LDA predicts that SnGa<sub>2</sub>PdCa (I4mm, tetragonal) has a volume of the unit cell of 201.1 Å³, a number of atoms in the cell of 10 and a volume per atom of 20.11 Å³. r2SCAN gives Ca2Cu2Ga (Immm) a volume of the unit cell (10 atoms) of 204.9 Å³. r2SCAN+U predicts that K3CoO4 (Fmm2) has a volume of the unit cell (Z = 4) of 553.6 Å³. PET-OMat-S (machine-learned potential) predicts that SnRh<sub>6</sub>Sb (Fm-3m, cubic) has a volume of the unit cell (Z = 4) of 496.1 Å³.